DFT results

We ran r²SCAN on K<sub>2</sub>Cd(O<sub>2</sub>)(SeO<sub>4</sub>)<sub>2</sub> (P-1, no. 2) and found that its E<sub>form</sub> is -1.1 eV per atom.

When InPuO<sub>4</sub>(OH)<sub>2</sub> (P-1, no. 2) is calculated with r2SCAN+U, the E<sub>form</sub> is -1.8 eV per atom.

When Sm<sub>2</sub>O<sub>2</sub>(CN<sub>2</sub>) (P-3m1, no. 164) is calculated with r²SCAN, the E<sub>form</sub> is -2.3 eV per atom.

We ran HSE on Gd<sub>2</sub>Rh<sub>3</sub>Al (R-3m, no. 166) and found that its E<sub>form</sub> is -1.0 eV per atom.

We ran r²SCAN on Ra<sub>3</sub>Al<sub>5</sub> (P6<sub>3</sub>/mmc, no. 194) and found that its E<sub>form</sub> is -0.2 eV per atom.

We ran r2SCAN+U on AgV<sub>2</sub>(PO<sub>4</sub>)<sub>3</sub> (R-3c, no. 167) and found that its E<sub>form</sub> is -2.3 eV per atom.

We ran r²SCAN on TiW<sub>3</sub>CN<sub>3</sub> (P-6m2, no. 187) and found that its E<sub>form</sub> is -0.8 eV per atom.

When Sr3Al2HfO9 (P-3m1) is calculated with r²SCAN, the E<sub>form</sub> is -3.1 eV per atom.

When Nb<sub>2</sub>Mo (I4/mmm, no. 139) is calculated with MS-B86bl (remark: doubtful: it includes the strain energy of another functional's geometry), the E<sub>form</sub> is -0.1 eV per atom.

We ran GGA-PBEsol on K<sub>2</sub>YbCl<sub>4</sub> (I4/mmm, no. 139) and found that its E<sub>form</sub> is -2.1 eV per atom.

We ran r2SCAN+rVV10 on δ′-LiAl<sub>3</sub> and found that its E<sub>form</sub> is -0.1 eV per atom.